DFT results

| Crystal | Symmetry | Theory | Result |
|---|---|---|---|
| CoAg | P-6m2 | PET-OMat-S (machine-learned potential) | volume of the conventional unit cell 29.10 Å³; number of atoms in the cell 2 |
| Ba3TiMo2O9 (barium titanium molybdenum oxide) | C2 | r²SCAN+U | unit-cell volume (30 atoms) 400.2 Å³ |
| AgCd2AlO4 (silver cadmium aluminum oxide) | I-4 | DFT-r2SCAN | unit-cell volume 230.1 Å³; number of formula units Z 2 |
| Zr4PdCu3 intermetallic | Pmm2 | DFT-r2SCAN | unit cell volume (Z = 1) 143.4 Å³ |
| Be4OsGe (beryllium osmium germanide) | F-43m | MACE-MPA-0 (machine-learned potential) | unit cell volume (24 atoms) 229.7 Å³ |
| SrCaAgF5 | Pmmn | DFT-r2SCAN | conventional cell volume (32 atoms) 466.2 Å³ |
| C6H14N4O6 | P2_1/c | HSE06+D3 | cell volume V (60 atoms) 516.2 Å³ |
| LaTiS3 (lanthanum titanium sulfide) | Pnma | DFT-r2SCAN | volume of the conventional unit cell (Z = 4) 407.2 Å³ |
| TbCu4Au intermetallic | F-43m | DFT-r2SCAN | conventional cell volume 352.3 Å³; number of formula units Z 4 |
| HfZrTiO6 (hafnium zirconium titanium oxide) | P3m1 | DFT-r2SCAN | unit-cell volume (Z = 1) 92.72 Å³ |
| Ba3SrSb2 | Immm | MACE-MPA-0 (machine-learned potential) | unit cell volume 506.3 Å³; number of formula units Z 2 |
| CoRu3Pd4Si4 (cobalt ruthenium palladium silicide) | I-42m | r²SCAN+rVV10 | unit-cell volume 335.6 Å³; number of formula units Z 2 |
| La2RuRhGe2 | P-4m2 | PET-OMat-S (machine-learned potential) | volume of the conventional unit cell (Z = 1) 133.6 Å³ |
| Pb7GeO16 | Immm | HSEsol | unit-cell volume 620.6 Å³; number of atoms in the cell 48 |
| La3Y3TaNbO14 | P1 | DFT-PBEsol | unit cell volume 302.0 Å³; number of formula units Z 1 |
| AlZr4N3 (aluminum zirconium nitride) | P6_3/mmc | DFT-r2SCAN | unit cell volume (Z = 2) 227.4 Å³ |